Formula & Symmetry & Case & Functional & Remark & Result \\
\hline
huntite-type neodymium iron borate & - & - & r2SCAN+U shifted to the HSE06 gap & - & static index of refraction (electronic only) 1.93; optical dielectric constant 3.71; optical constant n at 589 nm 1.98; Δn(λ → ∞) 0.081; birefringence at a wavelength of 589 nm 0.090; V-number 22 \\
Nb4B2SnS & P-6m2 & - & DFT-r2SCAN & - & cell volume per atom 15.3 Å^3/atom \\
NaZn2AlTe4 & I-42m & - & r2SCAN+rVV10 & - & electron effective mass mn* (density of states) 0.16 m_e; effective conduction band density of states (300 K) 1.7e+18 cm⁻³; CB1–CB2 separation 0.91 eV; mh* 0.75 m_e; valence-band density-of-states effective mass 0.95 m_e; valence-band effective DOS at 300 K 2.3e+19 cm⁻³ \\
Y4CON2 & I4/mmm & - & DFT-r2SCAN & - & L* (CIELAB colour) 58; redness (a*) 0.00; yellowness (b*) 0.00; C*ab 1 \\
MnFeSi2O6 & C2/c & 600 K & r2SCAN+U & - & third-order force as a percentage of the second-order force for classical thermal displacements 20; four-phonon scattering as a percentage of all scattering of heat-carrying phonons 17; percentage contribution of tunneling to thermal conductivity 30 \\
C7H8N2O2 & P-1 & - & r2SCAN+rVV10 & - & pressure derivative of the band gap -140 meV/GPa; computed ∂Eg/∂(ln V) 1.54 eV; computed slope of the minimum direct gap vs. ln(V/V0) 0.36 eV; bulk modulus B 11.0 GPa \\
VCrFeGe & F-43m & - & DFT-r2SCAN & - & cell volume per atom 12.0 Å^3/atom \\
AgVI4 & C2 & - & DFT-PBEsol & - & density ρ 4.878 g/cm³; average nearest-neighbour interatomic distance 2.601 Å; lattice parameter a 8.839 Å; b-axis length 11.61 Å; c lattice constant 6.245 Å; lattice angle β of the conventional cell 134.9 deg \\
Sr4BiSbO & I4mm & 300 K & r2SCAN+rVV10 & - & median group velocity of heat-carrying phonons along the direction of highest thermal conductivity 1.6 km/s; median lifetime of the phonons responsible for heat conduction along the easiest heat-flow direction 11 ps \\
Cd2ZnTe3 & Cc & - & r2SCAN+rVV10 & - & single-crystal elastic constant C46 -6.2 GPa \\
BaCa2Ag2 & P2_1/m & - & DFT-r2SCAN & - & 400–700 nm absorption cross section per volume of a sphere in water in the small-particle limit 45 μm²/μm³; 700–1350 nm absorption cross section per volume of a sphere in water in the small-particle limit 6.7 μm²/μm³ \\
BaYFe4O7 & C2 & - & r2SCAN+U & has imaginary modes; without LO-TO splitting & highest phonon wavenumber at q = 0 (without LO–TO splitting) 640 cm^-1 \\